Calculated properties

According to r²SCAN+rVV10 with HSE06 band edges, Ir(001) deposited on MgWO<sub>4</sub>(010) has an electron barrier of 1.10 eV.
At the r²SCAN+rVV10 with HSE06 band edges level, monolayer h-BN on Bi(01-12) shows an electron barrier of 2.85 eV and a hole barrier of 2.771 eV.
At the r²SCAN+rVV10 with HSE06 band edges level, I-42d CuAlS<sub>2</sub>(101) covered by P4<sub>2</sub>/nmc Nb<sub>4</sub>O<sub>5</sub>(100) (remark: this method failed a lab check: a barrier's change between two metals on one substrate) shows an electron barrier of 1.55 eV and a hole barrier of 1.59 eV.
At the r²SCAN with HSE06 band edges level, the Hf<sub>5</sub>Si<sub>3</sub>–Ge(001) interface shows an electron barrier of 0.414 eV and a hole barrier of 0.239 eV.
At the r²SCAN with HSE06 band edges level, the Ni<sub>2</sub>In<sub>3</sub>–ZnO(0001) interface (remark: this method failed its lab check) shows an electron barrier of -0.19 eV and a hole barrier of 2.69 eV.
At the r²SCAN with HSE06 band edges level, the TaRu–CdZnTe<sub>2</sub>(001) interface (remark: this method failed its lab check) shows an electron barrier of 0.70 eV and a hole barrier of 0.78 eV.
According to r²SCAN with HSE06 band edges, ReO3 on 4H-SiC(0001) (remark: this method failed its lab check) has an electron barrier of 1.88 eV and a hole barrier of 1.25 eV.
According to r²SCAN+rVV10 with HSE06 band edges, P-1 Mg<sub>2</sub>V<sub>2</sub>O<sub>7</sub>(001) covered by Pm-3m NdZn(100) (remark: this method failed a lab check: a barrier's change between two metals on one substrate; 4f levels left out) has an electron barrier of 0.31 eV and a hole barrier of 3.91 eV.
According to r²SCAN, Te impurity on a mixed (Ge,Si) site at the interface between NiSi<sub>0.5</sub>Ge<sub>0.5</sub>(010) and Si<sub>0.5</sub>Ge<sub>0.5</sub>(001) (1.62×10¹⁴ per cm²) (remark: a nearly equal site gives another shift; a lone dopant may differ; an idealized interface; this method failed its lab check) has an electron barrier of 0.24 eV and a hole barrier of 0.36 eV.
According to r²SCAN+rVV10 with HSE06 band edges, W(110) deposited on baddeleyite-structured HfO<sub>2</sub>(001) has an electron barrier of 1.53 eV.
According to r²SCAN+rVV10 with HSE06 band edges, Pnma YF<sub>3</sub>(111) covered by Im-3m Nb(110) (remark: this method failed a lab check: a barrier's change between two metals on one substrate) has an electron barrier of 3.29 eV and a hole barrier of 7.02 eV.
At the r²SCAN+rVV10 with HSE06 band edges level, P6<sub>3</sub>/m Si<sub>3</sub>N<sub>4</sub>(10-10) covered by I4/mcm Ta<sub>2</sub>B(101) (remark: this method failed a lab check: a barrier's change between two metals on one substrate) shows an electron barrier of 3.05 eV and a hole barrier of 2.74 eV.